formula	space group	system	functional	remark	result
zinc-blende BN(100) grown on KNiF3(100)	-	-	r2SCAN+rVV10	-	work of separation 2.27 J/m²; shortest distance across 1.37 Å; interface dipole 0.29 eV
rhombohedral MoS2(0001) grown on La2Si2O7(011)	-	-	r2SCAN+rVV10	-	work of separation 0.34 J/m²; shortest distance across 3.17 Å; interface dipole 0.75 eV
interface between PtSi3 and HfSiO4	-	-	r2SCAN	a learned potential made the glass	work function of the parted electrode 4.66 eV; unrelaxed work of separation 1.20 J/m²
Sr2BiCrO6	C2/m	-	HSE06	-	calculated least direct gap 2.01 eV; calculated band gap with spin-orbit coupling 1.97 eV
Zr2CaTeO8	Cmmm	+3% biaxial (001) strain at constant perpendicular cell length	PBEsol	-	calculated band gap 1.66 eV
MgCa4S5	Immm	-	r2SCAN	-	elastic constant (C11) 123 GPa; elastic constant (C12) 27.0 GPa; elastic constant (C13) 43.4 GPa; elastic constant (C22) 135 GPa; elastic constant (C23) 27.0 GPa; elastic constant (C33) 123 GPa
SrO(100) grown on Sc2O2S(0001)	-	-	r2SCAN+rVV10	-	work of separation 0.658 J/m²; shortest distance across 1.96 Å; interface dipole -1.50 eV
In3CuY3Ge2	P-62m	-	r2SCAN	-	energy of formation -0.66 eV per atom